Computed values

crystal & symmetry & case & functional & remark & result \\
\hline
PuRh2Au & P4/mmm & - & r²SCAN & - & unscreened plasma energy of free electrons 4.73 eV; least unscreened plasma energy over polarisations 4.41 eV; lowest plasmon 13.06 eV; sunlight absorbed by an opaque piece 47 %; daylight through a 10 nm film 19 %; width of hyperbolic range 0.00 eV \\
ordered In1.5Ga0.5O3 & R-3 & electrons as charge carriers & r2SCAN with spin–orbit coupling & - & Seebeck coefficient at 300 K (doping 1e+18 per cm³) -296 μV/K; Seebeck coefficient at 300 K (doping 1e+19 per cm³) -123 μV/K; Seebeck coefficient at 300 K (doping 1e+20 per cm³) -32 μV/K \\
chromium(III) vanadate-III (112) surface & - & terminated by 2 O over O, from the bulk band edges & r2SCAN+U & - & surface electron affinity 5.0 eV \\
BiTeO4 & C2 & Cl_O, Wyck. 4c, x/a = 0.1, y/b = 0.3, z/c = 0.36 & r2SCAN with HSE06 band edges & - & transition level above valence band (+1/-1) 2.49 eV; transition level below conduction band (+1/-1) 1.26 eV \\
GaAu2LaSi (100) surface & P4/nmm & 4.3 Å thick layer & BLYP & - & density of states within about 0.2 eV of the Fermi level 0.781 states/eV per atom \\
ScTe3 & Cmcm & - & r2SCAN+rVV10 & - & interband ε2 (3 eV) 12; interband ε2 (5 eV) 4.9 \\
amorphous In90Sn5W5 oxide & - & - & r2SCAN+rVV10 & a learned potential made the glass & density 6.841 g/cm³; Young's modulus 100.580 GPa; mean coordination of the cations 5.537; mean bond length 2.134 Å; formation energy -1.807 eV/atom \\
SrCoAsO6 & P312 & - & r2SCAN+U & - & mean electron effective mass 5.50 m_e \\